Computed values

Formula & Symmetry & Theory & Result \\
\hline
Ca$_{2}$LaGa$_{3}$ & Cmmm, No. 65 & r²SCAN & plasma frequency 3.79 eV; rms Fermi velocity 5.69 ×10⁵ m/s; resistivity times mean free path 20.6 ×10⁻¹⁶ Ω m²; lowest plasma frequency 3.62 eV; highest plasma frequency 3.93 eV; resistivity times mean free path along best axis 19.2 ×10⁻¹⁶ Ω m² \\
Cs2TlTeSe & P21/m & r²SCAN+rVV10 & plasma frequency 2.41 eV; rms Fermi velocity 8.29 ×10⁵ m/s; resistivity times mean free path 70.3 ×10⁻¹⁶ Ω m²; lowest plasma frequency 0.12 eV; highest plasma frequency 4.16 eV; resistivity times mean free path along best axis 23.5 ×10⁻¹⁶ Ω m² \\
GdNi$_{2}$B$_{2}$C & I4/mmm, No. 139 & r²SCAN & plasma frequency 4.67 eV; rms Fermi velocity 4.75 ×10⁵ m/s; resistivity times mean free path 11.4 ×10⁻¹⁶ Ω m²; lowest plasma frequency 4.08 eV; highest plasma frequency 4.94 eV; resistivity times mean free path along best axis 10.5 ×10⁻¹⁶ Ω m² \\
Ti$_{4}$NiInN$_{2}$ & P$\bar{6}$m2, No. 187 & r²SCAN & plasma frequency 2.52 eV; rms Fermi velocity 2.34 ×10⁵ m/s; resistivity times mean free path 19.7 ×10⁻¹⁶ Ω m²; lowest plasma frequency 1.42 eV; highest plasma frequency 2.92 eV; resistivity times mean free path along best axis 14.7 ×10⁻¹⁶ Ω m² \\
Zr$_{4}$SnC$_{2}$ & Cmcm, No. 63 & r²SCAN & plasma frequency 3.25 eV; rms Fermi velocity 4.25 ×10⁵ m/s; resistivity times mean free path 20.7 ×10⁻¹⁶ Ω m²; lowest plasma frequency 2.52 eV; highest plasma frequency 4.28 eV; resistivity times mean free path along best axis 12.1 ×10⁻¹⁶ Ω m² \\
Zr$_{8}$C$_{2}$N & C2/m, No. 12 & r²SCAN & plasma frequency 2.55 eV; rms Fermi velocity 2.75 ×10⁵ m/s; resistivity times mean free path 22.3 ×10⁻¹⁶ Ω m²; lowest plasma frequency 2.25 eV; highest plasma frequency 2.94 eV; resistivity times mean free path along best axis 17.7 ×10⁻¹⁶ Ω m² \\
Y$_{2}$Ru$_{3}$RhSi$_{4}$ & P$\bar{4}$m2, No. 115 & r²SCAN & plasma frequency 4.57 eV; rms Fermi velocity 5.83 ×10⁵ m/s; resistivity times mean free path 14.7 ×10⁻¹⁶ Ω m²; lowest plasma frequency 4.06 eV; highest plasma frequency 5.46 eV; resistivity times mean free path along best axis 11.2 ×10⁻¹⁶ Ω m² \\
cubic antiperovskite La$_{3}$AlN & - & r²SCAN+rVV10 & plasma frequency 3.37 eV; rms Fermi velocity 5.00 ×10⁵ m/s; resistivity times mean free path 21.8 ×10⁻¹⁶ Ω m² \\
Ba$_{2}$RhAuN & P4/mmm, No. 123 & r²SCAN+rVV10 & plasma frequency 4.37 eV; rms Fermi velocity 6.75 ×10⁵ m/s; resistivity times mean free path 17.9 ×10⁻¹⁶ Ω m²; lowest plasma frequency 3.30 eV; highest plasma frequency 5.96 eV; resistivity times mean free path along best axis 10.4 ×10⁻¹⁶ Ω m² \\
Sr$_{2}$Pd$_{4}$Zn$_{3}$In & P$\bar{4}$m2, No. 115 & r²SCAN & plasma frequency 4.49 eV; rms Fermi velocity 6.42 ×10⁵ m/s; resistivity times mean free path 17.0 ×10⁻¹⁶ Ω m²; lowest plasma frequency 3.92 eV; highest plasma frequency 4.76 eV; resistivity times mean free path along best axis 15.2 ×10⁻¹⁶ Ω m² \\
BaAuIn & P-62m & r²SCAN & plasma frequency 3.40 eV; rms Fermi velocity 4.58 ×10⁵ m/s; resistivity times mean free path 21.4 ×10⁻¹⁶ Ω m²; lowest plasma frequency 3.26 eV; highest plasma frequency 3.66 eV; resistivity times mean free path along best axis 16.3 ×10⁻¹⁶ Ω m² \\
Ca$_{2}$IrC$_{2}$ & P$\bar{3}$m1, No. 164 & r²SCAN & plasma frequency 3.69 eV; rms Fermi velocity 4.67 ×10⁵ m/s; resistivity times mean free path 19.4 ×10⁻¹⁶ Ω m²; lowest plasma frequency 2.29 eV; highest plasma frequency 5.52 eV; resistivity times mean free path along best axis 10.1 ×10⁻¹⁶ Ω m² \\
Y2MgRh4P3 & P-4m2 & r²SCAN & plasma frequency 3.18 eV; rms Fermi velocity 4.18 ×10⁵ m/s; resistivity times mean free path 21.1 ×10⁻¹⁶ Ω m²; lowest plasma frequency 2.91 eV; highest plasma frequency 3.31 eV; resistivity times mean free path along best axis 19.6 ×10⁻¹⁶ Ω m² \\
LaPtGa$_{2}$Ge & I4mm, No. 107 & r²SCAN & plasma frequency 4.11 eV; rms Fermi velocity 6.97 ×10⁵ m/s; resistivity times mean free path 21.0 ×10⁻¹⁶ Ω m²; lowest plasma frequency 4.08 eV; highest plasma frequency 4.17 eV; resistivity times mean free path along best axis 19.7 ×10⁻¹⁶ Ω m² \\
LaSc$_{2}$Co & P4/mmm, No. 123 & r²SCAN & plasma frequency 4.25 eV; rms Fermi velocity 4.34 ×10⁵ m/s; resistivity times mean free path 12.5 ×10⁻¹⁶ Ω m²; lowest plasma frequency 2.37 eV; highest plasma frequency 4.93 eV; resistivity times mean free path along best axis 9.56 ×10⁻¹⁶ Ω m² \\
MgGa$_{6}$Sn & P4/mmm, No. 123 & r²SCAN & plasma frequency 9.01 eV; rms Fermi velocity 12.9 ×10⁵ m/s; resistivity times mean free path 8.18 ×10⁻¹⁶ Ω m²; lowest plasma frequency 8.84 eV; highest plasma frequency 9.09 eV; resistivity times mean free path along best axis 8.15 ×10⁻¹⁶ Ω m² \\
MgRh$_{3}$Ga$_{2}$ & P6/mmm, No. 191 & r²SCAN & plasma frequency 5.11 eV; rms Fermi velocity 5.39 ×10⁵ m/s; resistivity times mean free path 12.2 ×10⁻¹⁶ Ω m²; lowest plasma frequency 3.26 eV; highest plasma frequency 7.56 eV; resistivity times mean free path along best axis 5.91 ×10⁻¹⁶ Ω m² \\
Ni$_{4}$IrCu$_{3}$ & P2/c, No. 13 & r²SCAN & plasma frequency 3.74 eV; rms Fermi velocity 2.68 ×10⁵ m/s; resistivity times mean free path 12.7 ×10⁻¹⁶ Ω m²; lowest plasma frequency 3.43 eV; highest plasma frequency 4.15 eV; resistivity times mean free path along best axis 9.90 ×10⁻¹⁶ Ω m² \\
ScCo$_{2}$GaC & Cmcm, No. 63 & r²SCAN & plasma frequency 2.93 eV; rms Fermi velocity 2.65 ×10⁵ m/s; resistivity times mean free path 16.5 ×10⁻¹⁶ Ω m²; lowest plasma frequency 2.84 eV; highest plasma frequency 3.03 eV; resistivity times mean free path along best axis 15.1 ×10⁻¹⁶ Ω m² \\
La$_{2}$CdSi$_{2}$ & P4/mbm, No. 127 & r²SCAN & plasma frequency 2.45 eV; rms Fermi velocity 3.74 ×10⁵ m/s; resistivity times mean free path 32.7 ×10⁻¹⁶ Ω m²; lowest plasma frequency 2.43 eV; highest plasma frequency 2.47 eV; resistivity times mean free path along best axis 29.1 ×10⁻¹⁶ Ω m² \\
FeNi$_{5}$Pd$_{12}$ & Cmmm, No. 65 & r²SCAN & plasma frequency 5.52 eV; rms Fermi velocity 4.75 ×10⁵ m/s; resistivity times mean free path 10.1 ×10⁻¹⁶ Ω m²; lowest plasma frequency 5.35 eV; highest plasma frequency 5.83 eV; resistivity times mean free path along best axis 8.85 ×10⁻¹⁶ Ω m² \\
PrCrB4 & Pbam & r²SCAN & plasma frequency 1.05 eV; rms Fermi velocity 2.87 ×10⁵ m/s; resistivity times mean free path 132 ×10⁻¹⁶ Ω m²; lowest plasma frequency 0.87 eV; highest plasma frequency 1.26 eV; resistivity times mean free path along best axis 96.0 ×10⁻¹⁶ Ω m² \\
Ta5Mo4 & P-3m1 & r²SCAN & plasma frequency 6.34 eV; rms Fermi velocity 5.77 ×10⁵ m/s; resistivity times mean free path 7.83 ×10⁻¹⁶ Ω m²; lowest plasma frequency 5.81 eV; highest plasma frequency 6.59 eV; resistivity times mean free path along best axis 7.37 ×10⁻¹⁶ Ω m² \\
La5Mg2Sn & I4/mmm & r²SCAN & plasma frequency 2.56 eV; rms Fermi velocity 2.85 ×10⁵ m/s; resistivity times mean free path 22.9 ×10⁻¹⁶ Ω m²; lowest plasma frequency 2.15 eV; highest plasma frequency 3.22 eV; resistivity times mean free path along best axis 15.1 ×10⁻¹⁶ Ω m² \\
VMoPt$_{4}$ & P4/mmm, No. 123 & r²SCAN & plasma frequency 4.99 eV; rms Fermi velocity 4.99 ×10⁵ m/s; resistivity times mean free path 12.0 ×10⁻¹⁶ Ω m²; lowest plasma frequency 2.63 eV; highest plasma frequency 5.82 eV; resistivity times mean free path along best axis 9.10 ×10⁻¹⁶ Ω m² \\
MnAuSe$_{2}$ & R$\bar{3}$m, No. 166 & r²SCAN & plasma frequency 2.39 eV; rms Fermi velocity 4.49 ×10⁵ m/s; resistivity times mean free path 40.3 ×10⁻¹⁶ Ω m²; lowest plasma frequency 0.21 eV; highest plasma frequency 2.93 eV; resistivity times mean free path along best axis 27.0 ×10⁻¹⁶ Ω m² \\
ZrNb$_{14}$W & Cmmm, No. 65 & r²SCAN & plasma frequency 6.59 eV; rms Fermi velocity 4.73 ×10⁵ m/s; resistivity times mean free path 5.84 ×10⁻¹⁶ Ω m²; lowest plasma frequency 6.02 eV; highest plasma frequency 7.42 eV; resistivity times mean free path along best axis 4.60 ×10⁻¹⁶ Ω m² \\
TlV$_{2}$Cl$_{8}$ & C2/m, No. 12 & r²SCAN+U+rVV10 & plasma frequency 0.63 eV; rms Fermi velocity 0.97 ×10⁵ m/s; resistivity times mean free path 130 ×10⁻¹⁶ Ω m²; lowest plasma frequency 0.24 eV; highest plasma frequency 0.88 eV; resistivity times mean free path along best axis 74.5 ×10⁻¹⁶ Ω m² \\
AgPdO$_{3}$ & Cmmm, No. 65 & r²SCAN & plasma frequency 1.74 eV; rms Fermi velocity 1.79 ×10⁵ m/s; resistivity times mean free path 32.0 ×10⁻¹⁶ Ω m²; lowest plasma frequency 1.33 eV; highest plasma frequency 2.04 eV; resistivity times mean free path along best axis 25.4 ×10⁻¹⁶ Ω m² \\
Mg$_{7}$Sn & I4/mmm, No. 139 & r²SCAN & plasma frequency 6.75 eV; rms Fermi velocity 10.1 ×10⁵ m/s; resistivity times mean free path 11.4 ×10⁻¹⁶ Ω m²; lowest plasma frequency 6.38 eV; highest plasma frequency 6.92 eV; resistivity times mean free path along best axis 11.0 ×10⁻¹⁶ Ω m² \\
Sc2NiPt & Amm2 & r²SCAN & plasma frequency 4.57 eV; rms Fermi velocity 4.36 ×10⁵ m/s; resistivity times mean free path 10.8 ×10⁻¹⁶ Ω m²; lowest plasma frequency 3.30 eV; highest plasma frequency 5.44 eV; resistivity times mean free path along best axis 8.29 ×10⁻¹⁶ Ω m² \\
HfPd$_{2}$Zn & I4/mmm, No. 139 & r²SCAN & plasma frequency 2.47 eV; rms Fermi velocity 3.88 ×10⁵ m/s; resistivity times mean free path 38.4 ×10⁻¹⁶ Ω m²; lowest plasma frequency 2.30 eV; highest plasma frequency 2.55 eV; resistivity times mean free path along best axis 31.7 ×10⁻¹⁶ Ω m² \\